First-principles data

r2SCAN+rVV10 gives BaAgAs (I41md, tetragonal) a distance to the next valence band of 0.26 eV.
r2SCAN+rVV10 predicts that In4SiS4 (Cc, monoclinic) has a distance to the next valence band of 0.49 eV.